Task: estimate the r2SCAN+rVV10 result for tetragonal MgIn$_2$Te$_4$ [I$\bar{4}$, #82].
Answer: bulk modulus K 28 GPa

Q: What does r2SCAN+rVV10 give for triclinic C$_{26}$H$_{29}$HgNO$_3$ [P1, #1]?
A: The bulk modulus K is 11 GPa.

Q: What does r2SCAN meta-GGA give for orthorhombic ZrMnNi [Amm2, #38]?
A: The bulk modulus K is 126 GPa.

Q: What does r2SCAN+rVV10 give for monoclinic Ba$_5$SiO$_4$Br$_6$ [C2/c, #15]?
A: The bulk modulus K is 37 GPa.

Q: What does r2SCAN+rVV10 give for monoclinic C$_8$H$_7$NO$_3$S [P2$_1$/m, #11]?
A: The bulk modulus K is 11 GPa.

Q: What does revPBE give for eulytite (Bi$_4$Si$_3$O$_{12}$)?
A: The bulk modulus K is 42 GPa.

Q: What does MACE-MPA-0 (machine-learned potential) give for trigonal NaPtO$_6$I [P312, #149]?
A: The bulk modulus K is 45 GPa.

Task: estimate the r2SCAN meta-GGA result for tetragonal Sc$_4$PtAg$_3$ [P4/mmm, #123].
Answer: bulk modulus K 100 GPa

Task: estimate the PET-OMAD-S (machine-learned potential) result for orthorhombic ordered In$_{0.8}$Al$_{0.2}$P$_{0.8}$As$_{0.2}$ [Imm2, #44].
Answer: bulk modulus K 65 GPa

Q: What does PET-OMAD-S (machine-learned potential) give for monoclinic ordered ZrCuSi$_{0.5}$Ge$_{0.5}$P [P2$_1$/m, #11] ((2,2) superlattice)?
A: The bulk modulus K is 134 GPa.

Task: estimate the SevenNet-0 (machine-learned potential) result for cubic Cr$_4$N [Pm$\bar{3}$m, #221].
Answer: bulk modulus K 351 GPa

Q: What does r2SCAN meta-GGA give for orthorhombic CaSeO$_4$ [Imma, #74]?
A: The bulk modulus K is 53 GPa.

Task: estimate the r2SCAN meta-GGA result for tetragonal SrCoZnGa$_2$ [P4/mmm, #123].
Answer: bulk modulus K 73 GPa

Q: What does r2SCAN meta-GGA give for monoclinic InGa$_2$CrS$_6$ [C2/c, #15]?
A: The bulk modulus K is 77 GPa.

Task: estimate the r2SCAN meta-GGA result for Cu3AgBe4 intermetallic [P4/mmm].
Answer: bulk modulus K 146 GPa

Q: What does r2SCAN meta-GGA give for SmMg2Cu9 [P63/mmc]?
A: The bulk modulus K is 111 GPa.

Task: estimate the r2SCAN meta-GGA result for tetragonal Sc$_4$ZrV$_2$Fe$_8$ [I4$_1$/a, #88].
Answer: bulk modulus K 108 GPa

Q: What does GGA-PBEsol give for orthorhombic HfPtZn [Cmcm, #63]?
A: The bulk modulus K is 175 GPa.

Q: What does r2SCAN meta-GGA give for monoclinic Ni$_2$InSeS$_2$ [Cc, #9]?
A: The bulk modulus K is 64 GPa.

Task: estimate the r2SCAN meta-GGA result for cubic Zn$_5$Sn$_3$P$_6$Te$_2$ [I$\bar{4}$3m, #217].
Answer: bulk modulus K 67 GPa

Q: What does EAM (force field) give for monoclinic FeCoPd$_4$Pt$_{10}$ [C2/m, #12]?
A: The bulk modulus K is 237 GPa.

Q: What does HSE06 hybrid DFT give for tetragonal Sr$_2$CaLaIr [P4/mmm, #123]?
A: The bulk modulus K is 31 GPa.

Q: What does r2SCAN+rVV10 give for orthorhombic Sc$_3$Se [Cmcm, #63]?
A: The bulk modulus K is 75 GPa.

Task: estimate the MACE-MPA-0 (machine-learned potential) result for CaMgCd2O4 [Cmmm].
Answer: bulk modulus K 121 GPa

Q: What does r2SCAN meta-GGA give for tetragonal Sc$_2$MgCo [P4/mmm, #123]?
A: The bulk modulus K is 65 GPa.

Q: What does r2SCAN meta-GGA give for monoclinic KSnPS$_4$ [P2$_1$/c, #14]?
A: The bulk modulus K is 10 GPa.

Task: estimate the r2SCAN meta-GGA result for orthorhombic RuTa$_2$O$_7$F [Cmmm, #65].
Answer: bulk modulus K 240 GPa

Q: What does r2SCAN meta-GGA give for Cs2NaErF6 [Fm-3m]?
A: The bulk modulus K is 39 GPa.

Q: What does r2SCAN meta-GGA give for monoclinic Pb$_2$(SO$_4$)F$_2$ [C2/c, #15]?
A: The bulk modulus K is 72 GPa.

Task: estimate the GGA-PBEsol result for ilmenite-type ZnSnO3 [R-3].
Answer: bulk modulus K 163 GPa

Q: What does DFT-LDA give for tetragonal ordered BeS$_{0.5}$Se$_{0.5}$ [I$\bar{4}$2d, #122]?
A: The bulk modulus K is 93 GPa.

Q: What does MACE-MPA-0 (machine-learned potential) give for orthorhombic PdPtB [Pmn2$_1$, #31] ((1,1) superlattice) (remark: doubtful: it relaxed to a cell whose proportions differ from the given one's by over 8%)?
A: The bulk modulus K is 201 GPa.